Calculated properties

At the r2SCAN with HSE06 band edges level, the NiAs/ZnO (000-1) interface (remark: this method failed its lab check) shows a Φ$_{Bn}$ of 0.69 eV and a Φ$_{Bp}$ of 1.81 eV.